DFT results

Crystal  Symmetry  Theory  Remark  Result
LaNbAl4  F-43m  MACE-MPA-0 (machine-learned potential)  -  cell volume V (Z = 4) 449.9 Å³
Hg2Na3  #127  DFT (PBE)  -  cell volume V 294.3 Å³; number of formula units Z 2
AgMo  #221  EAM (force field)  -  cell volume V 32.85 Å³; number of atoms in the cell 2; volume per atom 16.43 Å³
tetragonal platinous sulfide  -  PET-OMat-S (machine-learned potential)  -  cell volume V (Z = 2) 76.06 Å³
GeS2  I-42d  DFT (PBEsol)  -  cell volume V (12 atoms) 280.1 Å³
MoHf2Si2  #127  MACE-MPA-0 (machine-learned potential)  -  cell volume V (10 atoms) 165.5 Å³
Ag3F5  #12  DFT (r2SCAN)  -  cell volume V (Z = 4) 476.5 Å³; volume per atom 14.89 Å³
NiAs-type magnesium monosulfide  -  DFT (LDA)  -  cell volume V (4 atoms) 69.00 Å³
dipotassium triselenide (K2Se3)  #36  PET-MAD-S 1.6 (machine-learned potential)  -  cell volume V (20 atoms) 622.2 Å³; volume per atom 31.11 Å³
Ni9GdSi2  #141  PBE+U  -  cell volume V 589.4 Å³; number of atoms in the cell 48
double perovskite MoMgBa2O6  -  r2SCAN+U  -  cell volume V (Z = 4) 531.2 Å³; volume per atom 13.28 Å³
Ru3Sr7O13  #55  DFT (r2SCAN)  -  cell volume V (46 atoms) 648.6 Å³
Hf2LaKO6  #121  DFT (PBEsol)  -  cell volume V (Z = 2) 267.3 Å³
HfSiC2  #186  WC  -  cell volume V 105.3 Å³; number of formula units Z 2
Pd5Ge  #12  BLYP  -  cell volume V 197.6 Å³; number of atoms in the cell 12; volume per atom 16.47 Å³
Sn2Cu  C2/c  DFT (r2SCAN)  -  cell volume V 264.3 Å³; number of formula units Z 4
La4CoSb2  Cmmm  DFT (PBEsol)  -  cell volume V 396.4 Å³; number of atoms in the cell 14
NaLi2NpBr8  P-1  r2SCAN+rVV10  -  cell volume V 358.2 Å³; number of atoms in the cell 12
VZrHf2N4  #99  DFT (PBEsol)  not the ground state  cell volume V (Z = 1) 87.68 Å³; volume per atom 10.96 Å³
Hg6SSeTe4  #156  SCAN  -  cell volume V 382.6 Å³; number of atoms in the cell 12
In3AuP2Te2  #115  PBEsol+D3(BJ)  -  cell volume V 223.9 Å³; number of atoms in the cell 8
Li2BiNbS6  R-3  DFT (PBE)  -  cell volume V (hexagonal axes, 30 atoms) 661.5 Å³; volume per atom 22.05 Å³
TcTiMn2O6  #146  r2SCAN+U  -  cell volume V (hexagonal axes, Z = 3) 332.7 Å³
ZnCu2I4  #121  hybrid DFT (HSE06)  -  cell volume V 455.4 Å³; number of formula units Z 2; volume per atom 32.53 Å³